- KCa8Cu7F32 (Cmmm): r2SCAN+U cell volume (96 atoms) 1256 Å³, volume per atom 13.08 Å³
- Lu5CN4 (P4/nmm): r2SCAN meta-GGA conventional cell volume (Z = 2) 270.2 Å³